Computed values

| Compound | Symmetry | Functional | Vibrational free energy (50 K) [meV/atom] | Vibrational free energy (100 K) [meV/atom] | Vibrational free energy (200 K) [meV/atom] | Vibrational free energy (298 K) [meV/atom] | Vibrational free energy (600 K) [meV/atom] | Vibrational free energy (1000 K) [meV/atom] |
|---|---|---|---|---|---|---|---|---|
| Ga₄Cr₂O₉ | P-3c1 | r2SCAN+U | 74 | 74 | 68 | 55 | -17 | -168 |
| MgNiGeO₄ | Imma | r2SCAN+U | 75 | 75 | 69 | 57 | -15 | -165 |
| CrVAsO6 | P42nm | r2SCAN+U | 82 | 82 | 77 | 66 | 1 | -139 |
| Zr₅Sn₃P | P6₃/mcm | r2SCAN meta-GGA | 31 | 27 | 8 | -21 | -155 | -391 |